Formula  Symmetry  Functional  Entropy of lattice vibrations at 50 K [J/(mol K)]  Entropy of lattice vibrations at 100 K [J/(mol K)]  Entropy of lattice vibrations at 200 K [J/(mol K)]  Entropy of lattice vibrations at 298 K [J/(mol K)]  Entropy of lattice vibrations at 600 K [J/(mol K)]  Entropy of lattice vibrations at 1000 K [J/(mol K)]
Ca₂HoTaO₆  P2₁/c  DFT (r2SCAN)  14  56  144  217  370  493